tetragonal MnRu₆Al [P4/mmm, no. 123] was studied in PET-OMat-S (machine-learned potential), where its volume of the unit cell (Z = 1) equals 108.9 Å³ and its volume per atom equals 13.62 Å³.

Within MS2, rock-salt TiC [Fm-3m] is found to have a cell volume V (Z = 4) of 80.64 Å³ and a volume per atom of 10.08 Å³.

Pb2ZrSnO6 [Pmm2] was studied in SevenNet-0 (machine-learned potential), where its cell volume (Z = 1) equals 147.3 Å³ and its volume per atom equals 14.73 Å³.

cubic MgRhCuSn [F-43m, no. 216] was studied in r2SCAN, where its cell volume V equals 251.1 Å³, its number of formula units Z equals 4 and its volume per atom equals 15.69 Å³.